First-principles data

Q: What does r²SCAN give for Rh2ScSr4O9 (space group P321)?
A: The net moment is 0.00 μB/atom.

Q: What does r²SCAN give for Y2Pd5Ag (space group I4/mmm)?
A: The states at the Fermi level per eV per atom of its element (Y 4d) is 0.25, the states at the Fermi level per eV per atom of its element (Pd 4d) is 0.040 and the states at the Fermi level per eV per atom of its element (Ag 4d) is 0.007.

Q: What does r2SCAN+U give for La2FeInO6 (space group P21/c)?
A: The bulk modulus is 167 GPa.

Task: estimate the r²SCAN result for Al3Co4Ti2 (space group P-3m1).
Answer: absorption of a small sphere in water (400 to 700 nm) 8.2 μm²/μm³ and absorption of a small sphere in water (700 to 1350 nm) 4.4 μm²/μm³

Q: What does r2SCAN+U give for Cu3RhF8 (space group P1)?
A: The mean Bader basin volume (Cu) is 10.9 Å³, the mean Bader basin volume (Rh) is 11.9 Å³ and the mean Bader basin volume (F) is 14.1 Å³.

Q: What does r2SCAN+rVV10 give for Hf3Al (space group P63/mmc)?
A: The bulk modulus is 115 GPa.

Q: What does r²SCAN give for Ho8CoGa3 (space group P63mc)?
A: The bulk modulus is 62 GPa.

Task: estimate the r²SCAN result for Pb2P3O10 (space group Cm).
Answer: mean Bader charge (Pb) 1.68 e, mean Bader charge (P) 3.85 e and mean Bader charge (O) -1.49 e

Q: What does PBEsol give for LaOsGe3 (space group I4mm)?
A: The resistivity from phonons at 300 K (in the basal plane) is 36.69 μΩ cm, the resistivity from phonons at 300 K (along c) is 21.09 μΩ cm, the electron-phonon coupling constant λ is 0.359 and the electrons' mean free path at 300 K is 7.134 nm.

Q: What does r²SCAN give for Al3Pd2Y (space group P6/mmm)?
A: The density of states within about 0.2 eV of the Fermi level is 0.397 states/eV per atom, the shear modulus (Hill average) is 71.37 GPa, the Young's modulus (Hill average) is 179.7 GPa, the elastic constant C11 is 204.8 GPa, the elastic constant C12 is 70.73 GPa and the elastic constant C13 is 79.71 GPa.

Q: What does r2SCAN+rVV10 give for P-6m2 WN (0001)/Pca21 ZrO2 (210) (remark: this method failed a lab check: work of separation)?
A: The work of separation is 2.29 J/m².

Task: estimate the r²SCAN result for PdLi2P2O7 (space group Imma).
Answer: electron mass (along c) 2.9 m_e and electron mass (along a) 3.4 m_e